DFT results

4H-SiC (P63mc), vacancy of Si next to interstitial O
functional: HSE06
remark: v_Si–O_i(0) can rearrange into a lower defect; v_Si–O_i can rearrange into a lower defect; v_Si can rearrange into a lower defect
binding energy (positive if they attract) (v_Si(0) + O_i(0) → v_Si–O_i(0)): 3.35 eV